DFT results

crystal & symmetry & case & theory & remark & result \\
\hline
wurtzite GaN & P63mc & O on N's site next to Zn on Ga's site & hybrid DFT (HSE06) & - & binding energy (positive if they attract) (Fermi level at the valence band's top) 0.54 eV; binding energy (positive if they attract) (Fermi level at mid-gap) 0.87 eV; binding energy (positive if they attract) (Fermi level at the conduction band's bottom) 0.87 eV; binding energy (positive if they attract) (between neutral defects) 3.73 eV \\
3C-carborundum & F-43m, no. 216 & substitutional N on the C site complexed with a C vacancy (N_C–V_C) & DFT (r2SCAN) & - & binding energy (positive if they attract) (N_C(+1) + v_C(+2) → N_C–v_C(+3)) -0.88 eV; binding energy (positive if they attract) (N_C(+1) + v_C(+1) → N_C–v_C(+2)) -0.35 eV; binding energy (positive if they attract) (N_C(+1) + v_C(0) → N_C–v_C(+1)) 0.14 eV \\
wurtzite aluminium nitride & - & substitutional Hf on the Al site complexed with substitutional O on the N site (Hf_Al–O_N) & PBE0 & - & binding energy (positive if they attract) (Hf_Al(+1) + O_N(+1) → Hf_Al–O_N(+2)) -0.62 eV; binding energy (positive if they attract) (Hf_Al(0) + O_N(+1) → Hf_Al–O_N(+1)) 0.32 eV; binding energy (positive if they attract) (Hf_Al(0) + O_N(0) → Hf_Al–O_N(0)) 1.44 eV; binding energy (positive if they attract) (Hf_Al(0) + O_N(-1) → Hf_Al–O_N(-1)) 1.54 eV; binding energy (positive if they attract) (Hf_Al(-1) + O_N(-1) → Hf_Al–O_N(-2)) 1.75 eV \\
zinc-blende SiGe & F-43m, no. 216 & substitutional B on the Ge site complexed with a Ge vacancy (B_Ge–V_Ge), ordered alloy structure & hybrid DFT (HSE06) & B_Ge–v_Ge(0) can rearrange into a lower defect; v_Ge(0) can rearrange into a lower defect & binding energy (positive if they attract) (Fermi level at the valence band's top) 0.48 eV; binding energy (positive if they attract) (between neutral defects) 0.48 eV \\
ZB indium monophosphide & - & substitutional S on the P site complexed with substitutional Se on the P site (S_P–Se_P) & hybrid DFT (HSE06) & - & binding energy (positive if they attract) (S_P(+1) + Se_P(+1) → S_P–Se_P(+2)) -0.28 eV \\
alpha-Al2O3 & R-3c & C on Al's site next to Ti on Al's site & hybrid DFT (HSE06) & - & binding energy (positive if they attract) (C_Al(+1) + Ti_Al(+1) → C_Al–Ti_Al(+2)) 0.56 eV \\
HfO2 & Pca21 & F on O's site next to Ti on Hf's site & hybrid DFT (HSE06) & - & binding energy (positive if they attract) (Fermi level at mid-gap) 0.17 eV; binding energy (positive if they attract) (between neutral defects) 2.46 eV \\
β-gallia & C2/m, no. 12 & substitutional Al on the Ga site complexed with substitutional Si on the Ga site (Al_Ga–Si_Ga) & DFT (r2SCAN) & - & binding energy (positive if they attract) (Al_Ga(0) + Si_Ga(+1) → Al_Ga–Si_Ga(+1)) 0.00 eV \\
baddeleyite (zirconium oxide) & - & substitutional Si on the Zr site complexed with substitutional Y on the Zr site (Si_Zr–Y_Zr) & DFT (r2SCAN) & - & binding energy (positive if they attract) (Si_Zr(+1) + Y_Zr(-1) → Si_Zr–Y_Zr(0)) 0.57 eV; binding energy (positive if they attract) (Si_Zr(0) + Y_Zr(-1) → Si_Zr–Y_Zr(-1)) 0.39 eV \\
c-elemental silicon & - & Au substitutional complexed with a Se substitutional (Au_Si–Se_Si) & hybrid DFT (HSE06) & - & binding energy (positive if they attract) (Fermi level at the valence band's top) 0.91 eV; binding energy (positive if they attract) (Fermi level at mid-gap) 1.67 eV; binding energy (positive if they attract) (Fermi level at the conduction band's bottom) 1.72 eV; binding energy (positive if they attract) (between neutral defects) 2.00 eV \\
rutile tin(IV) oxide & P4_2/mnm, no. 136 & substitutional Ga on the Sn site complexed with substitutional Zn on the Sn site (Ga_Sn–Zn_Sn) & hybrid DFT (HSE06) & the host may rearrange around Ga_Sn–Zn_Sn(-1) & binding energy (positive if they attract) (Ga_Sn(-1) + Zn_Sn(0) → Ga_Sn–Zn_Sn(-1)) 0.81 eV \\
zinc telluride (ZnTe) & F-43m, no. 216 & substitutional N on the Te site complexed with substitutional P on the Te site (N_Te–P_Te) & hybrid DFT (HSE06) & the host may rearrange around N_Te–P_Te(+2) & binding energy (positive if they attract) (N_Te(-1) + P_Te(-1) + 4 h⁺ → N_Te–P_Te(+2)) 1.04 eV \\
zinc-blende aluminium arsenide & - & substitutional Te on the As site complexed with an Al vacancy (Te_As–V_Al) & hybrid DFT (HSE06) & v_Al(+1) can rearrange into a lower defect; v_Al can rearrange into a lower defect & binding energy (positive if they attract) (Fermi level at the valence band's top) 0.65 eV \\
α-quartz germanium oxide & - & substitutional Si on the Ge site complexed with H at an interstitial site (Si_Ge–H_i) & hybrid DFT (HSE06) & - & binding energy (positive if they attract) (Si_Ge(0) + H_i(+1) → Si_Ge–H_i(+1)) -0.05 eV \\
bixbyite indium sesquioxide & Ia-3, no. 206 & substitutional C on the O site complexed with H at an interstitial site (C_O–H_i) & hybrid DFT (HSE06) & C_O–H_i(+7) may not be converged; C_O(+6) may not be converged & binding energy (positive if they attract) (Fermi level at the host's own trapped hole's level) -1.51 eV \\
quartz (silicon(IV) oxide) & P3_221, no. 154 & substitutional C on the Si site complexed with substitutional Sn on the Si site (C_Si–Sn_Si) & hybrid DFT (HSE06) & the host may rearrange around C_Si–Sn_Si(-2) & binding energy (positive if they attract) (C_Si(0) + Sn_Si(-1) + e⁻ → C_Si–Sn_Si(-2)) 2.84 eV \\
hafnon (hafnium(IV) silicate) & - & substitutional F on the O site complexed with an O vacancy (F_O–V_O) & hybrid DFT (HSE06) & the host may rearrange around F_O(-1); some electrons of v_O(-3) may be the host's own & binding energy (positive if they attract) (Fermi level at the conduction band's bottom) -0.63 eV \\
wurtzite zinc monoxide & P6_3mc, no. 186 & substitutional Na on the Zn site complexed with substitutional S on the O site (Na_Zn–S_O) & hybrid DFT (HSE06) & Na_Zn–S_O(+5) can rearrange into a lower defect; the host may rearrange around Na_Zn–S_O(+5); Na_Zn–S_O(+5) may not be converged; a level of Na_Zn may be missing; the host may rearrange around S_O(+2) & binding energy (positive if they attract) (Na_Zn(-1) + S_O(+2) + 4 h⁺ → Na_Zn–S_O(+5)) 4.34 eV \\
α-tin(II) oxide & P4/nmm, no. 129 & substitutional In on the Sn site complexed with a Sn vacancy (In_Sn–V_Sn) & DFT (r2SCAN) & - & binding energy (positive if they attract) (In_Sn(-1) + v_Sn(-2) → In_Sn–v_Sn(-3)) -0.29 eV \\
indium gallium zinc oxide (InGaZnO4) & P2/m, no. 10 & substitutional Al on the Ga site complexed with a Ga vacancy (Al_Ga–V_Ga), ordered alloy structure & hybrid DFT (HSE06) & Al_Ga–v_Ga can rearrange into a lower defect; v_Ga(-2) can rearrange into a lower defect; v_Ga can rearrange into a lower defect & binding energy (positive if they attract) (Al_Ga(0) + v_Ga(-2) → Al_Ga–v_Ga(-2)) 0.11 eV \\
h-boron nitride & P6_3/mmc, no. 194 & substitutional C on the B site complexed with substitutional Mg on the B site (C_B–Mg_B) & hybrid DFT (HSE06) & - & binding energy (positive if they attract) (C_B(+1) + Mg_B(0) → C_B–Mg_B(+1)) 1.02 eV; binding energy (positive if they attract) (C_B(+1) + Mg_B(-1) → C_B–Mg_B(0)) 1.82 eV \\
2H-tungsten(IV) selenide & - & substitutional N on the Se site complexed with substitutional Nb on the W site (N_Se–Nb_W) & hybrid DFT (HSE06) & - & binding energy (positive if they attract) (N_Se(0) + Nb_W(-1) + h⁺ → N_Se–Nb_W(0)) 0.35 eV; binding energy (positive if they attract) (N_Se(0) + Nb_W(-1) → N_Se–Nb_W(-1)) -0.01 eV; binding energy (positive if they attract) (N_Se(-1) + Nb_W(-1) → N_Se–Nb_W(-2)) -0.50 eV \\
anatase TiO2 & I41/amd & Al on Ti's site next to Nb on Ti's site & hybrid DFT (HSE06) & - & binding energy (positive if they attract) (Al_Ti(0) + Nb_Ti(+1) → Al_Ti–Nb_Ti(+1)) 0.07 eV; binding energy (positive if they attract) (Al_Ti(-1) + Nb_Ti(+1) → Al_Ti–Nb_Ti(0)) 0.12 eV \\
rhombohedral lanthanum aluminum oxide & R-3c, no. 167 & substitutional Mg on the Al site complexed with an O vacancy (Mg_Al–V_O) & PBE0 & a level of Mg_Al–v_O may be missing & binding energy (positive if they attract) (Mg_Al(0) + v_O(+2) → Mg_Al–v_O(+2)) 0.28 eV; binding energy (positive if they attract) (Mg_Al(-1) + v_O(+2) → Mg_Al–v_O(+1)) 0.44 eV; binding energy (positive if they attract) (Mg_Al(-1) + v_O(+1) → Mg_Al–v_O(0)) 0.33 eV; binding energy (positive if they attract) (Mg_Al(-1) + v_O(0) → Mg_Al–v_O(-1)) 0.10 eV \\